Computed values

crystal	symmetry	system	functional	result	experimental value
LaNi2P2	P4/nmm, tetragonal	-	r2SCAN	unscreened plasma energy of free electrons 3.72 eV; least unscreened plasma energy over polarisations 2.77 eV; lowest plasmon 16.43 eV; sunlight absorbed by an opaque piece 48 %; daylight through a 10 nm film 31 %; width of hyperbolic range 0.00 eV	-
YbNiC2	Amm2, orthorhombic	-	r2SCAN	nearest neighbours (C–C) 1.35 Å; nearest neighbours (Ni–C) 1.94 Å; nearest neighbours (Yb–C) 2.64 Å	-
GdMnGe2O7	Cmme	-	r²SCAN+U	volume 11.5 Å³/atom	-
Mg4TiPt5(110) surface	P4/mmm, tetragonal	8.3 Å thick film	PBEsol	surface energy 1.67 J/m2	-
CdAsP	I212121, orthorhombic	-	r2SCAN	lattice constant a 4.597 Å; lattice constant b 7.626 Å; lattice constant c 8.169 Å; density 5.064 g/cm³; mean distance to the nearest neighbour 2.426 Å	-
Cs2PbV3F12	C2/m, monoclinic	-	r²SCAN+U	electron mass (at 17° from the normal to the ab plane) 3.0 m_e; electron mass (along b) 9.7 m_e	-
CaLaAgTe3	P21/m, monoclinic	absolute temperature 300 K	r²SCAN+rVV10	median speed (heat carriers along the best direction) 1.2 km/s; median lifetime (heat carriers along the best direction) 7.3 ps	-
(NH4)2ReCl6	Fm-3m, cubic	-	r²SCAN+rVV10	energy above hull 0.0 meV/atom; cohesive energy 3.41 eV/atom; density 3.09 g/cm³; formation energy with spin-orbit coupling -0.810 eV/atom	formation enthalpy -1056 kJ/mol
CsRbCdNiF6	F-43m, cubic	ferromagnetic (001) sheets with alternating magnetization	PBEsol	volume 15.4 Å³/atom	-
Bi3V16O32	P1	-	r²SCAN+U	electrons per atom (filled shells, O 2p) 4.9; band centre from the valence band top (filled shells, O 2p) -4.51 eV	-
La2NiO4	Cmce	Pb substituting for La, 25% Pb	PBEsol+DMFT	largest lasting moment of a d shell in the paramagnet 1.424 μB; largest instantaneous moment of a d shell 1.654 μB	-
phase A (Mg7Si2O8(OH)6)	-	-	r²SCAN shifted to the HSE06 gap	refractive index at long wavelengths 1.61; electronic permittivity 2.60; refractive index at 589 nm 1.62; birefringence at long wavelengths 0.007; birefringence at 589 nm 0.007; Abbe number 77	refractive index 1.64 (phase A, at 589 nm, middle principal value)